When Zr2AlSi2 in C2/c is calculated with r2SCAN, the σ_abs/V for a small spherical nanoparticle in water at λ = 400–700 nm is 12 μm²/μm³ and the σ_abs/V for a small spherical nanoparticle in water at λ = 700–1350 nm is 5.3 μm²/μm³. We ran r2SCAN on Al6CaY in Pmm2 and found that its σ_abs/V for a small spherical nanoparticle in water at λ = 400–700 nm is 10 μm²/μm³ and its σ_abs/V for a small spherical nanoparticle in water at λ = 700–1350 nm is 3.7 μm²/μm³. When rock salt PYb is calculated with r2SCAN, the σ_abs/V for a small spherical nanoparticle in water at λ = 400–700 nm is 23 μm²/μm³ and the σ_abs/V for a small spherical nanoparticle in water at λ = 700–1350 nm is 15 μm²/μm³. When In7Sb in Fm-3m is calculated with r2SCAN, the σ_abs/V for a small spherical nanoparticle in water at λ = 400–700 nm is 5.0 μm²/μm³ and the σ_abs/V for a small spherical nanoparticle in water at λ = 700–1350 nm is 1.3 μm²/μm³. We ran r2SCAN+rVV10 on La8NS3Se4 in R-3m and found that its σ_abs/V for a small spherical nanoparticle in water at λ = 400–700 nm is 27 μm²/μm³ and its σ_abs/V for a small spherical nanoparticle in water at λ = 700–1350 nm is 14 μm²/μm³. We ran r2SCAN on AlHfIr in Cmcm and found that its σ_abs/V for a small spherical nanoparticle in water at λ = 400–700 nm is 15 μm²/μm³ and its σ_abs/V for a small spherical nanoparticle in water at λ = 700–1350 nm is 7.4 μm²/μm³. We ran r2SCAN on Hf2MgP3 in P-3m1 and found that its σ_abs/V for a small spherical nanoparticle in water at λ = 400–700 nm is 11 μm²/μm³ and its σ_abs/V for a small spherical nanoparticle in water at λ = 700–1350 nm is 8.8 μm²/μm³. We ran r2SCAN on Al2MnNiPd2Ti2 in P-4m2 and found that its σ_abs/V for a small spherical nanoparticle in water at λ = 400–700 nm is 11 μm²/μm³ and its σ_abs/V for a small spherical nanoparticle in water at λ = 700–1350 nm is 4.7 μm²/μm³. We ran r2SCAN on AgAuLaSi2 in I-4m2 and found that its σ_abs/V for a small spherical nanoparticle in water at λ = 400–700 nm is 14 μm²/μm³ and its σ_abs/V for a small spherical nanoparticle in water at λ = 700–1350 nm is 7.2 μm²/μm³. We ran r2SCAN on Ba3Bi2O9Sc in P-3m1 and found that its σ_abs/V for a small spherical nanoparticle in water at λ = 400–700 nm is 7.4 μm²/μm³ and its σ_abs/V for a small spherical nanoparticle in water at λ = 700–1350 nm is 3.0 μm²/μm³. We ran r2SCAN+U on GdNiO3 in R-3c and found that its σ_abs/V for a small spherical nanoparticle in water at λ = 400–700 nm is 17 μm²/μm³ and its σ_abs/V for a small spherical nanoparticle in water at λ = 700–1350 nm is 15 μm²/μm³. We ran r2SCAN on AsSY2 in R-3m and found that its σ_abs/V for a small spherical nanoparticle in water at λ = 400–700 nm is 8.8 μm²/μm³ and its σ_abs/V for a small spherical nanoparticle in water at λ = 700–1350 nm is 30 μm²/μm³. We ran r2SCAN on Nb3Ta2Ti2 in C2/m and found that its σ_abs/V for a small spherical nanoparticle in water at λ = 400–700 nm is 16 μm²/μm³ and its σ_abs/V for a small spherical nanoparticle in water at λ = 700–1350 nm is 3.3 μm²/μm³. When Al2Ba3In2 in C2/m is calculated with r2SCAN, the σ_abs/V for a small spherical nanoparticle in water at λ = 400–700 nm is 21 μm²/μm³ and the σ_abs/V for a small spherical nanoparticle in water at λ = 700–1350 nm is 6.9 μm²/μm³. We ran r2SCAN on CdLiSr3 in Cmcm and found that its σ_abs/V for a small spherical nanoparticle in water at λ = 400–700 nm is 53 μm²/μm³ and its σ_abs/V for a small spherical nanoparticle in water at λ = 700–1350 nm is 7.8 μm²/μm³. When AcTe6Th in Amm2 is calculated with r2SCAN+rVV10, the σ_abs/V for a small spherical nanoparticle in water at λ = 400–700 nm is 23 μm²/μm³ and the σ_abs/V for a small spherical nanoparticle in water at λ = 700–1350 nm is 3.8 μm²/μm³. When La3Zn2Ga in P4/mmm is calculated with r2SCAN, the σ_abs/V for a small spherical nanoparticle in water at λ = 400–700 nm is 18 μm²/μm³ and the σ_abs/V for a small spherical nanoparticle in water at λ = 700–1350 nm is 4.3 μm²/μm³. When Ir6SnZn5 in Immm is calculated with r2SCAN, the σ_abs/V for a small spherical nanoparticle in water at λ = 400–700 nm is 18 μm²/μm³ and the σ_abs/V for a small spherical nanoparticle in water at λ = 700–1350 nm is 8.7 μm²/μm³. We ran r2SCAN on Zr3Au2Al in Fd-3m and found that its σ_abs/V for a small spherical nanoparticle in water at λ = 400–700 nm is 19 μm²/μm³ and its σ_abs/V for a small spherical nanoparticle in water at λ = 700–1350 nm is 5.1 μm²/μm³. We ran r2SCAN on CoNiPd2 in P4/mmm and found that its σ_abs/V for a small spherical nanoparticle in water at λ = 400–700 nm is 15 μm²/μm³ and its σ_abs/V for a small spherical nanoparticle in water at λ = 700–1350 nm is 3.3 μm²/μm³. We ran r2SCAN on Si4Y3Zn4 in Immm and found that its σ_abs/V for a small spherical nanoparticle in water at λ = 400–700 nm is 13 μm²/μm³ and its σ_abs/V for a small spherical nanoparticle in water at λ = 700–1350 nm is 4.2 μm²/μm³. We ran r2SCAN on Eu2N3Si in Cmce and found that its σ_abs/V for a small spherical nanoparticle in water at λ = 400–700 nm is 6.3 μm²/μm³ and its σ_abs/V for a small spherical nanoparticle in water at λ = 700–1350 nm is 1.8 μm²/μm³. We ran r2SCAN on A15 GeTa3 in Pm-3n and found that its σ_abs/V for a small spherical nanoparticle in water at λ = 400–700 nm is 11 μm²/μm³ and its σ_abs/V for a small spherical nanoparticle in water at λ = 700–1350 nm is 4.3 μm²/μm³. When AuHfNi in I4mm is calculated with r2SCAN, the σ_abs/V for a small spherical nanoparticle in water at λ = 400–700 nm is 8.1 μm²/μm³ and the σ_abs/V for a small spherical nanoparticle in water at λ = 700–1350 nm is 6.3 μm²/μm³. When AgIn4Zr5 in P4/mmm is calculated with r2SCAN, the σ_abs/V for a small spherical nanoparticle in water at λ = 400–700 nm is 15 μm²/μm³ and the σ_abs/V for a small spherical nanoparticle in water at λ = 700–1350 nm is 7.0 μm²/μm³. When Ge2SiTe3Y6 in C2/m is calculated with r2SCAN+rVV10, the σ_abs/V for a small spherical nanoparticle in water at λ = 400–700 nm is 14 μm²/μm³ and the σ_abs/V for a small spherical nanoparticle in water at λ = 700–1350 nm is 5.4 μm²/μm³. When O5Sc5Si in C2/m is calculated with r2SCAN, the σ_abs/V for a small spherical nanoparticle in water at λ = 400–700 nm is 10 μm²/μm³ and the σ_abs/V for a small spherical nanoparticle in water at λ = 700–1350 nm is 9.8 μm²/μm³. When CoGe2 in Cmce is calculated with r2SCAN, the σ_abs/V for a small spherical nanoparticle in water at λ = 400–700 nm is 9.7 μm²/μm³ and the σ_abs/V for a small spherical nanoparticle in water at λ = 700–1350 nm is 6.4 μm²/μm³. When Ba2NNi2Sn2 in C2/m is calculated with r2SCAN, the σ_abs/V for a small spherical nanoparticle in water at λ = 400–700 nm is 24 μm²/μm³ and the σ_abs/V for a small spherical nanoparticle in water at λ = 700–1350 nm is 7.4 μm²/μm³. We ran r2SCAN+rVV10 on GaIrSr2 in R3m and found that its σ_abs/V for a small spherical nanoparticle in water at λ = 400–700 nm is 25 μm²/μm³ and its σ_abs/V for a small spherical nanoparticle in water at λ = 700–1350 nm is 13 μm²/μm³. We ran r2SCAN on AlGa2Ti in I-4m2 and found that its σ_abs/V for a small spherical nanoparticle in water at λ = 400–700 nm is 8.2 μm²/μm³ and its σ_abs/V for a small spherical nanoparticle in water at λ = 700–1350 nm is 4.9 μm²/μm³. We ran r2SCAN on GaMgRu in Pmmm and found that its σ_abs/V for a small spherical nanoparticle in water at λ = 400–700 nm is 29 μm²/μm³ and its σ_abs/V for a small spherical nanoparticle in water at λ = 700–1350 nm is 8.4 μm²/μm³.